First-principles data

## CaSr$_4$Ba [C2/m]
r2SCAN results
cell volume V (Z = 2): 676.1 Å³

## SrCaTi2O6 [Fm-3m]
LAK results
unit-cell volume: 479.2 Å³
number of formula units Z: 4
volume per atom: 11.98 Å³

## CsLiYCl5 [C2/c]
r2SCAN+rVV10 results
unit cell volume: 985.0 Å³
number of formula units Z: 4

## NbTaP$_2$ [Pc]
r2SCAN results
unit cell volume: 126.7 Å³
number of formula units Z: 2